Simulation summary

We ran r²SCAN+rVV10 on K$_2$AgLaCl$_6$ (space group P2$_1$/c) and found that its energy above the convex hull is 60 meV per atom, its cohesive energy of the solid is 3.88 eV per atom and its ρ$_{calc}$ is 3.13 g/cm^3.

We ran r²SCAN+rVV10 on Bi$_4$In$_2$S$_9$ (space group P$\bar{3}$c1) and found that its energy above the convex hull is 69 meV per atom, its cohesive energy of the solid is 3.37 eV per atom, its ρ$_{calc}$ is 5.88 g/cm^3 and its ΔE$_f$ with SOC is -0.405 eV per atom.

We ran r²SCAN+rVV10 on C$_4$H$_{12}$FNO$_4$Os (space group Aem2) and found that its energy above the convex hull is 310 meV per atom, its cohesive energy of the solid is 4.17 eV per atom, its ρ$_{calc}$ is 2.76 g/cm^3 and its ΔE$_f$ with SOC is -0.498 eV per atom.

We ran r²SCAN+rVV10 on ScSeBr (space group Pmmn) and found that its energy above the convex hull is 2 meV per atom, its cohesive energy of the solid is 4.76 eV per atom and its ρ$_{calc}$ is 4.23 g/cm^3.